Calculations on the (Ge_Al–Ge_Al) defect complex in aluminium nitride (AlN) with r²SCAN yield an E_bind (positive means attraction) for Ge_Al• + Ge_Al• ⇌ (Ge_Al-Ge_Al)•• of -0.57 eV and an E_bind (positive means attraction) for Ge_Al′ + Ge_Al• ⇌ (Ge_Al-Ge_Al)× of 0.70 eV. Calculations on the (Sr_Hf–Al_Hf) defect complex in hafnium zirconate (HfZrO4) (space group Pc) (ordered alloy) with r²SCAN yield an E_bind (positive means attraction) for Al_Hf′ + Sr_Hf′′ ⇌ (Al_Hf-Sr_Hf)′′′ of 0.14 eV. Calculations on the (Ga_Al–C_Al) defect complex in corundum (aluminum(III) oxide) with r²SCAN (remark: C_Al–Ga_Al(-5) can rearrange into a lower defect; C_Al–Ga_Al(-5) has rearranged away from the named sites; the host may rearrange around C_Al–Ga_Al(-5); some electrons of C_Al–Ga_Al(-5) may be the host's own; C_Al–Ga_Al(-5) may not be converged; the host may rearrange around C_Al(-3); some electrons of Ga_Al(-2) may be the host's own) yield an E_bind (positive means attraction) for C_Al′′′ + Ga_Al′′ ⇌ (C_Al-Ga_Al)′′′′′ of 1.48 eV. With PBE0, we obtain for N on O's site next to Si on Hf's site in monoclinic HfO2 (space group P21/c) (remark: the host may rearrange around N_O(+3)) an E_bind (positive means attraction) for N_O••• + Si_Hf× ⇌ (N_O-Si_Hf)••• of 2.82 eV.